DFT results

Formula; Symmetry; System; Theory; E_f [eV/atom]
PbScO(BO3); Pnma; no spin; r²SCAN; -2.70